r²SCAN predicts that orthorhombic CePt [Cmcm, orthorhombic] (remark: One compound that might be among its lowest competing phases, Ce5Pt4 (structure by analogy, space group Pnma, with 36 atoms in its primitive cell), went uncalculated, so the energy above the hull may be too low) has an energy above the hull (EAH) of 0.0 meV/atom.
r²SCAN predicts that rhombohedral Mg3PoO6 [R-3, rhombohedral] has an energy above the hull (EAH) of 32 meV/atom, a crystal binding energy relative to isolated atoms of 4.52 eV/atom, a mass density of 5.35 g cm⁻³ and a ΔH_f (incl. SOC) of -2.011 eV/atom.
r2SCAN+rVV10 gives orthorhombic SrSb2S4 [Cmcm, orthorhombic] an energy above the hull (EAH) of 74 meV/atom, a crystal binding energy relative to isolated atoms of 3.73 eV/atom, a mass density of 4.44 g cm⁻³ and a ΔH_f (incl. SOC) of -0.883 eV/atom.
r2SCAN+U predicts that tetragonal BaLuCuFeO5 [P4mm, tetragonal] has an energy above the hull (EAH) of 2 meV/atom and a mass density of 7.43 g cm⁻³.